r2SCAN+rVV10 gives Ir2AsO5 (space group P21/c) a unit cell volume (64 atoms) of 667.5 Å³.

LDA gives ScInAl (space group P-6m2) a unit cell volume (Z = 1) of 57.78 Å³.

r²SCAN gives SrAuSnF7 (space group P2/m) a unit cell volume of 928.2 Å³ and a number of formula units Z of 6.

r2SCAN+rVV10 gives Ca5In2Sb6 (space group Pbam) a unit cell volume (26 atoms) of 785.2 Å³.

r2SCAN+D3(BJ)-ATM gives Na2TlTaSe4 (space group I-42m) a unit cell volume (16 atoms) of 435.6 Å³ and a volume per atom of 27.22 Å³.

r2SCAN+rVV10 gives Bi2InTe3Cl3 (space group R-3) a unit cell volume (hexagonal axes, 54 atoms) of 1718 Å³.

r²SCAN predicts that Ga2Al4O7 (space group P-3) has a unit cell volume of 139.9 Å³ and a number of atoms in the cell of 13.

MACE-MPA-0 (machine-learned potential) predicts that Pb2TiO4 (space group I4/mmm) has a unit cell volume of 202.8 Å³, a number of formula units Z of 2 and a volume per atom of 14.49 Å³.

SCAN gives InGaAlBAs4 (space group I-4) a unit cell volume of 340.7 Å³ and a number of atoms in the cell of 16.

SevenNet-l3i5 (machine-learned potential) predicts that Y5Sn3 (space group I4/mcm) has a unit cell volume (32 atoms) of 906.7 Å³.

r²SCAN gives Cd4ZnSe3S2 (space group C2) a unit cell volume (20 atoms) of 522.0 Å³.

GGA-PBE gives AuInSn (space group P3m1) a unit cell volume of 74.98 Å³ and a number of atoms in the cell of 3.

r²SCAN predicts that Ge8S3Se2Te3 (space group C2/m) has a unit cell volume of 757.5 Å³, a number of formula units Z of 2 and a volume per atom of 23.67 Å³.

r²SCAN gives Nb2FeCo (space group R-3m) a unit cell volume (hexagonal axes, Z = 39) of 2254 Å³.

PW91 predicts that ZrPtGe (space group F-43m) has a unit cell volume of 240.1 Å³ and a number of formula units Z of 4.

r²SCAN gives SrZnTi2N4 (space group P213) a unit cell volume (32 atoms) of 454.7 Å³.

GGA-PBEsol gives olivine lithium manganese phosphate a unit cell volume (Z = 4) of 296.8 Å³.

PET-OMAD-S (machine-learned potential) predicts that hafnium germanate (space group Cmmm) has a unit cell volume of 131.0 Å³ and a number of formula units Z of 2.

B3LYP predicts that Ti2SiO6 (space group P-31m) has a unit cell volume (9 atoms) of 83.70 Å³ and a volume per atom of 9.300 Å³.

GGA-PBE predicts that cubic ZrO2 (space group Fm-3m) has a unit cell volume of 134.0 Å³ and a number of atoms in the cell of 12.

rSCAN gives sphalerite zinc telluride a unit cell volume (8 atoms) of 228.8 Å³ and a volume per atom of 28.60 Å³.

GAM gives KAg3SnSe4 (space group P-43m) a unit cell volume of 321.2 Å³ and a number of formula units Z of 1.

BEEF-vdW gives In2Al4PSb5 (space group P3m1) a unit cell volume of 370.8 Å³ and a number of atoms in the cell of 12.

MACE-MPA-0 (machine-learned potential) gives Nb8Fe (space group I4/mmm) a unit cell volume of 312.7 Å³ and a number of atoms in the cell of 18.